Within r2SCAN+rVV10, CsBS2 (R-3c) is found to have a mean Bader basin volume (Cs) of 39.2 Å³, a mean Bader basin volume (B) of 4.9 Å³ and a mean Bader basin volume (S) of 36.9 Å³. Mg2Cd2Zn2SeS5 (P1) was studied in DFT (PBEsol), where its static permittivity equals 9. melilite-type Ba2FeGe2O7 was studied in r2SCAN+U, where its mean spins with what they induce (Fe) equals 4 μB. Ba2SrGe12O27 (C2) was studied in DFT (r2SCAN), where its energy above hull equals 1 meV/atom, its cohesive energy equals 5.16 eV/atom and its density equals 5.02 g/cm³. MnGaGe (P4/nmm) (-1.2% biaxial strain in the (100) plane) was studied in PET-OMat-S (machine-learned potential), where its volume equals 15 Å³ per atom. ordered Ta0.5Nb0.5S2 (Cm) was studied in rev-vdW-DF2, where its density of states within about 0.4 eV of the Fermi level equals 0.672 states/eV per atom and its energy relative to the Pm order equals 0.738 meV/atom. Sc3Ag2Zn (P-3m1) was studied in DFT (r2SCAN) (remark: metallic, and in good metals electrons carry most of the heat), where its bulk over shear modulus equals 2.25, its longitudinal sound speed equals 4.84 km/s, its transverse sound speed equals 2.56 km/s, its mean sound speed equals 2.86 km/s, its Debye temperature equals 316 K and its minimum lattice thermal conductivity equals 0.76 W/(m K). Sc3IrGa3Sn2 (P-62m) was studied in DFT (r2SCAN), where its states at Fermi level with spin-orbit coupling equals 0.27 per eV per atom.